PET-MAD, in a cluster expansion on structures that the potential relaxed and DFT didn't gives the rubidium niobium tungsten oxide RbNbWO6 (P41) (pair: Nb W) (remark: not scaled to DFT) an antisite fraction at 1000 K (MLIP cluster expansion scaled to DFT) of 49.9 % and a chemical ordering energy from a cluster expansion fitted to a machine-learning potential and rescaled to DFT of 0.0 meV per atom.
PET-MAD, in a cluster expansion on structures that the potential relaxed and DFT didn't gives HfTi2N3Cl3 (Pmmn) (pair: Hf Ti) (remark: not scaled to DFT) an antisite fraction at 1000 K (MLIP cluster expansion scaled to DFT) of 66.7 % and a chemical ordering energy from a cluster expansion fitted to a machine-learning potential and rescaled to DFT of -4 meV per atom.